Calculated properties

According to r²SCAN, tetragonal TaZn2Ga (space group P4/mmm, #123) has a unit cell volume (4 atoms) of 59.36 Å³. According to r²SCAN, orthorhombic Sr7Ge3O2 (space group Cmmm, #65) has a cell volume (Z = 2) of 634.8 Å³.